When SnSrSi₃O₉ (P6̄c2) is calculated with r²SCAN, the electronic permittivity is 2.71, the ionic permittivity is 4.61, the refractive index is 1.65, the birefringence is 0.010, the reflectance below the gap is 0.060 and the electronic polarisability is 16.3 Å³ per formula unit.

We ran r²SCAN on κ-AlF₃ and found that its electronic permittivity is 1.83, its ionic permittivity is 2.60, its refractive index is 1.35, its birefringence is 0.002, its reflectance below the gap is 0.023 and its electronic polarisability is 2.46 Å³ per formula unit. In experiments on AlF3 (R-3c), the refractive index is 1.38 (average index).